When the (10-10) face of trigonal Mn3Rh2Pt [P-3m1, trigonal] (3.7 Å thick film) is calculated with r2SCAN, the γ_surf is 2.2 J m-2.

We ran HSE06 on the (110) face of tetragonal Co4Zn [I4/m, tetragonal] (7.8 Å thick film) (remark: doubtful: it includes the strain energy of another functional's geometry) and found that its γ_surf is 1.9 J m-2.

When the (10-10) face of hexagonal LaPdSn [P-62m, hexagonal] (top layer La, then Pd) is calculated with r2SCAN, the γ_surf is 1.1 J m-2.

We ran HSE06 on the (001) face of monoclinic La2Ni3Si2 [C2/m, monoclinic] (17.8 Å thick film) (remark: doubtful: it includes the strain energy of another functional's geometry) and found that its γ_surf is 1.3 J m-2.

When the (10-10) face of hexagonal YPd2Sn [P63/mmc, hexagonal] (11.8 Å thick film) is calculated with optB86b-vdW (remark: doubtful: it includes the strain energy of another functional's geometry), the γ_surf is 1.7 J m-2.

We ran r2SCAN on the (0001) face of rhombohedral AuScW2N4 [R-3m, rhombohedral] and found that its γ_surf is 1.7 J m-2.

We ran r2SCAN on the (01-12) surface of HoMo6Se8 [R-3] (ending in Se over Se and Mo) and found that its γ_surf is 0.6 J m-2.

When the (11-20) face of rhombohedral Sr3CoIrO6 [R-3c, rhombohedral] (top layer 2 Sr, then 2 O) is calculated with r2SCAN, the γ_surf is 1.1 J m-2.